{"compound": "Al2Nb3Ti3C4", "space_group": "P-3m1", "method": "r²SCAN", "computed energy gap [eV]": 0.0}
{"compound": "Cu2CdSnSe3S", "space_group": "Cm", "method": "r2SCAN with spin–orbit coupling", "remark": "The undoped crystal's own electrons and holes change the coefficient by 10 μV/K or more up to 10¹⁹ per cm³ at 300 K, up to 10²⁰ at 600 K and up to 10²⁰ at 900 K, and the second set's often at heavier doping and lower temperature too. Those values, of which some even have their sign reversed, hang on the gap, and on giving electrons and holes the same relaxation time. r2SCAN usually makes a gap too narrow. HSE06 gives these bands a gap of 0.71 eV", "intrinsic Seebeck coefficient at 300 K [uV/K]": -100, "intrinsic Seebeck coefficient at 600 K [uV/K]": -67, "intrinsic Seebeck coefficient at 900 K [uV/K]": -55}
{"compound": "ScNa2Cl5", "space_group": "Cmcm", "method": "r2SCAN+rVV10", "magnitude of the Sc quadrupole coupling constant [MHz]": 24.3, "highest ν_NQR(Sc) [MHz]": 5.20}
{"compound": "ScTeI", "space_group": "Pmmn", "method": "r2SCAN+rVV10", "effective electron mass in the a direction [mₑ]": 0.73, "electron effective mass me* along the b direction [mₑ]": 0.84, "electron effective mass along the c axis [mₑ]": 1.8}
{"compound": "WGe2", "space_group": "I4/mmm", "method": "G₀W₀@r2SCAN", "τe at 2 eV (G₀W₀) [fs]": 16.3, "G0W0 electron inelastic mean free path at 2 eV [nm]": 10.0, "G0W0 electron inelastic mean free path at 5 eV [nm]": 2.5, "hot-hole lifetime at 2 eV (G0W0) [fs]": 15.9, "inelastic mean free path (IMFP) of 2 eV holes from G₀W₀ [nm]": 6.3}
{"compound": "AlLa3C3", "space_group": "Pnma", "method": "r²SCAN", "average C_abs/V of a small sphere in water (λ = 400–700 nm) [μm² per μm³]": 10.4}
{"compound": "Cu2ZnSiS4", "space_group": "Pc", "system": "at 300 K", "method": "r²SCAN", "frequency at which the normalised accumulated lattice thermal conductivity for 100 nm crystallites reaches 50% [cm⁻¹]": 51, "frequency at which the normalised accumulated lattice thermal conductivity for 100 nm crystallites reaches 90% [cm⁻¹]": 82}
{"compound": "Au8Cu4Sr", "space_group": "I4/mmm", "method": "r²SCAN", "average Bader volume per Sr atom [Å³]": 16.6, "average Bader volume per Cu atom [Å³]": 11.7, "average Bader volume per Au atom [Å³]": 19.7}
{"compound": "SnGa3Zn4La2", "space_group": "C222", "method": "r2SCAN+SOC", "DOS within ~0.4 eV of EF [states/eV per atom]": 0.261}
{"compound": "PtSrTeO6", "space_group": "P312", "system": "under biaxial strain of -4.5% in the (0001) plane", "method": "GGA-PBEsol", "remark": "without LO-TO splitting", "highest phonon wavenumber at q = 0 (without LO–TO splitting) [cm⁻¹]": 675}
{"compound": "Ag10LaSr", "space_group": "Pmmm", "method": "r²SCAN", "interband contribution to ε2 at 0.5 eV": 91, "interband contribution to ε2 at 0.75 eV": 48, "interband contribution to ε2 at 1 eV": 27, "interband contribution to ε2 at 1.25 eV": 18, "interband contribution to ε2 at 1.5 eV": 12, "interband contribution to ε2 at 2 eV": 8.9}
{"compound": "Pb2AuNi", "space_group": "P-3m1", "system": "under biaxial strain of -3.6% in the (10-10) plane", "method": "LDA", "atomic volume [Å^3/atom]": 20}
{"compound": "NbTi2N3", "space_group": "Immm", "method": "r²SCAN", "average Bader volume per Ti atom [Å³]": 7.8, "average Bader volume per Nb atom [Å³]": 10.8, "average Bader volume per N atom [Å³]": 11.0}
{"compound": "Mn2Sr2OSe2F2", "space_group": "I4/mmm", "system": "FM spin arrangement", "method": "GGA-PBEsol", "DOS within ~0.2 eV of EF [states/eV per atom]": 0.411, "spin polarization ratio near the Fermi energy [%]": -23.71, "maximum local spin moment [μ_B]": 3.662}
{"compound": "YCu2Sn", "space_group": "P63/mmc", "method": "r²SCAN", "formation enthalpy [eV per atom]": -0.4}
{"compound": "Pt (111)/KBiS2 (10-14) interface", "method": "r2SCAN+rVV10", "shortest interatomic distance across the interface [angstrom]": 2.28, "interface dipole potential [eV]": 2.35}
{"compound": "KCuS", "space_group": "Pnma", "method": "the Bethe-Salpeter equation (on r2SCAN's bands)", "Eb^BSE (lowest singlet exciton) [eV]": 0.813, "total oscillator strength of the lowest bright exciton [per nm³]": 2.45, "first bright exciton's oscillator strength in its most strongly absorbed polarisation [per nm³]": 7.4, "ΔEST [meV]": 95.0}
{"compound": "Sn6Se5S", "space_group": "C2/m", "method": "r2SCAN+rVV10", "shear elastic modulus [GPa]": 32.3, "Young's modulus (Y) [GPa]": 81.3, "Poisson's ratio ν": 0.26, "volumetric mass density [g/cm^3]": 5.98, "inverse volume compressibility [GPa]": 55.9, "A^U": 2.2}
{"compound": "HgTl2F8", "space_group": "C2/m", "method": "r²SCAN", "energy above hull (E_hull) [meV/atom]": 35, "cohesive energy [eV per atom]": 2.92, "volumetric mass density [g/cm^3]": 7.38, "formation enthalpy with spin-orbit coupling [eV per atom]": -1.833}
{"compound": "WTeSe", "space_group": "C2/m", "system": "600 K", "method": "r2SCAN+rVV10", "median speed of heat-carrying phonons along the highest-κ direction [km/s]": 2.2, "median lifetime of the phonons responsible for heat conduction along the easiest heat-flow direction [ps]": 10}
{"compound": "Au2S", "space_group": "Pn-3m", "system": "temperature: 600, bands: hse06, carriers: holes, doping: 19", "method": "strained cells' stresses (r2SCAN+rVV10)", "longitudinal elastic modulus (AMSET input) [GPa]": 87}
{"compound": "KPbF3", "space_group": "P213", "method": "r²SCAN", "computed direct band gap [eV]": 4.91, "computed Eg (with SOC) [eV]": 4.20}
{"compound": "Hf0.7Al0.21Ti0.09O1.9 glass", "method": "r²SCAN", "remark": "a learned potential made the glass", "zero-frequency dielectric constant": 16.9}
{"compound": "RhICl2", "space_group": "C2/m", "method": "HSE", "computed energy gap [eV]": 2.1}
{"compound": "ScSbS3", "space_group": "P21/m", "method": "r2SCAN+rVV10", "B0 [GPa]": 36}
{"compound": "Hg4Ag5P8Cl5", "space_group": "C2/m", "method": "HSE", "computed direct band gap [eV]": 2.25, "computed Eg (with SOC) [eV]": 1.96, "computed lowest direct bandgap including spin-orbit interaction [eV]": 2.23}
{"compound": "NiTiB4", "space_group": "P6/mmm", "method": "r²SCAN", "Ti 3d projected DOS at the Fermi level (states/eV per Ti atom)": 0.095, "Ni 3d projected DOS at the Fermi level (states/eV per Ni atom)": 0.096, "B 2p projected DOS at the Fermi level (states/eV per B atom)": 0.025}
{"compound": "AlGa3N3P", "space_group": "R3m", "system": "substitutional As impurity at the N site (AsN), 8.33% As doping", "method": "HISS", "computed widest gap in the density of states around EF [eV]": 0.899, "computed HOMO-LUMO energy gap ΔEHL [eV]": 0.899}
{"compound": "Na2ZnMgF6", "space_group": "Fm-3m", "method": "PET-MAD-S 1.6 (machine-learned potential)", "longitudinal sound speed in the polycrystalline material [km/s]": 6.300, "transverse sound velocity vt of the polycrystalline aggregate [km/s]": 3.384, "Debye temperature from elastic constants [K]": 489.4}
{"compound": "Zr3Y5N8", "space_group": "R-3m", "method": "r²SCAN", "shear elastic modulus [GPa]": 148, "Young's modulus (Y) [GPa]": 358}
{"compound": "Bi2In4Mg", "space_group": "Cmmm", "method": "r2SCAN+rVV10", "absorption cross section per unit volume of a small sphere in water from 400 to 700 nm [μm²/μm³]": 13, "absorption cross section per unit volume of a small sphere in water from 700 to 1350 nm [μm²/μm³]": 2.3}
{"compound": "GaBNSb", "space_group": "P3m1", "system": "+3.6% equibiaxial strain in (0001), other strain components zero", "method": "GGA-PBEsol", "phonon-induced electrical resistivity parallel to the basal plane at 300 K [μΩ-cm]": 45.20, "phonon resistivity ρph parallel to c at T = 300 K [μΩ-cm]": 119.1, "electron-phonon coupling parameter": 0.400, "mean free path of electrons at 300 K [nm]": 7.211}